DFT results

| formula | space group | case | theory | result |
|---|---|---|---|---|
| CdAc2O4 | I4/mmm | - | DFT (r2SCAN) | frequency of the lowest Γ-point optical mode (negative values denote imaginary frequencies) -120.4 cm^-1 |
| Zr3Fe4Ge2Si2 | Immm | - | DFT (r2SCAN) | volume dependence of the magnetic moment, ∂ln m/∂ln V 1.35; bulk modulus 145 GPa |
| (110) FeCoB8 surface | P2/m | - | DFT (r2SCAN) | E_vac − EF 4.9 eV |
| RhPdNi2Ga2 | P4mm | - | DFT-PBEsol | cell volume per atom 13 Å3/atom |
| RuCoCu2Al4 | P4mm | substitutional Sn on the Al site (Sn_Al) (next to 6 Al, 4 Co and 4 Cu), 1-in-16 replacement | DFT (r2SCAN) | density of states N(E) averaged over approximately EF ± 0.4 eV 0.263 states/eV per atom; spin polarisation near the Fermi level 2.62 %; total magnetic moment per cell 2.105 Bohr magnetons; highest spin magnetic moment among all atomic sites 0.788 Bohr magnetons |
| Ba4Ir3TaO12 | R-3m | temperature: 600 K | DFT (r2SCAN) | median mean free path of heat-carrying phonons 9.6 nm; median vg of heat-carrying phonons 2.3 km/s; median relaxation time τ of the heat carriers 4.0 ps |
| Nb3V8In | P3m1 | - | DFT (r2SCAN) | imaginary part of the interband dielectric function at 3 eV 21; imaginary part of the interband dielectric function at 5 eV 12 |
| ordered MnSn0.5Ge0.5 | I4mm | - | hybrid DFT (HSE06) | calculated band gap 0.0 eV |
| K3PaTe4 | Cmmm | - | r2SCAN+rVV10 | E above hull 32 meV per atom; cohesive energy Ec 3.66 eV/atom; theoretical density 4.65 g/cc; ΔEf with SOC -1.213 eV/atom |
| KAgO2 | P2/m | - | DFT (r2SCAN) | cell volume per atom 16 Å3/atom |
| CaMgGe2O6 | C2/c | Ge vacancy | r2SCAN with HSE06 band edges | 0–0 transition energy for hole capture starting from charge state -1 2.72 eV; reorganization energy for hole capture by the q = -1 defect 1.40 eV; ⟨ħω⟩ (h⁺ capture, initial q = -1) 56 meV; lower bound on the Huang–Rhys factor S for hole capture in charge state -1 25.2; classical hole capture barrier from the configuration coordinate diagram (initial charge -1) 0.31 eV; vertical emission energy for radiative hole capture by the -1 state 1.32 eV |
| orthorhombic As2O5(110)/tetragonal BaAl2Te4(100) stack, fit 2 | - | - | r2SCAN+rVV10 | separation work 0.669 J/m2; minimum atom–atom distance between film and substrate 1.75 Å; interfacial dipole energy 1.31 eV |
| Zr6FeP2 | P-62m | - | DFT (r2SCAN) | Vzz(Fe) 0.90 ×10²¹ V/m²; EFG asymmetry (Fe) 0.60; Vzz(P) -0.17 ×10²¹ V/m²; EFG asymmetry (P) 0.28 |
| Ti2MoB2 | P4/mbm | - | DFT (r2SCAN) | total magnetic moment per atom 0.0 Bohr magnetons per atom |
| AgInSe2 | R-3m | +0.75% uniaxial strain along [1-100] | DFT-PBEsol | frequency of the lowest Γ-point optical mode (negative values denote imaginary frequencies) 46.93 cm^-1 |
| Zn2Si15P2S | P-4m2 | - | hybrid DFT (HSE06) | calculated minimum direct band gap 0.81 eV; theoretical density 2.69 g/cc; decomposition energy ΔEd (compound minus competing phases) 21 meV per atom |